Simulation summary

Compound	Symmetry	Functional	Entropy at 298.15 K [J/(mol K)]
ordered Ta0.5Nb0.5C	R-3m	PET-OMAD-S (machine-learned potential)	43.94
Be1 Mg1 Se2	P3m1	PET-OMAD-S (machine-learned potential)	113.44
In2 N1 P1	R3m	PET-OMAD-S (machine-learned potential)	113.32
Mo2 Ta1	I4/mmm	GGA-PBEsol	89.28
Co1 Ru1 Si2	P4/mmm	PET-OMAD-S (machine-learned potential)	103.64
Ag2 H1	P-3m1	GGA-PBEsol	98.52